Calculated properties

At the PBEsol level, PtNiCu2 [C2/m] shows a unit cell volume (Z = 2) of 96.84 Å³.

According to r²SCAN, PtNiCuAl3 [Amm2] has a unit cell volume of 160.1 Å³ and a number of formula units Z of 2.